{"formula": "Au4PdSn3", "sg": "Pmm2, No. 25", "xc": "HSE06", "lowest zone-center optical phonon frequency (negative if imaginary) [cm⁻¹]": 19.81}
{"formula": "HfTaN", "sg": "C2/m, No. 12", "xc": "r2SCAN", "volume-normalised absorption cross-section of a small spherical particle in water over 400–700 nm [μm²/μm³]": 16, "volume-normalised absorption cross-section of a small spherical particle in water over 700–1350 nm [μm²/μm³]": 4.7}
{"formula": "SrCuO2", "sg": "Cmcm, No. 63", "case": "O 1s core electrons", "xc": "HSE06", "binding energy below the valence band edge [eV]": 527.08}
{"formula": "TiGe3", "sg": "Cmcm, No. 63", "xc": "r2SCAN", "bulk elastic modulus [GPa]": 104}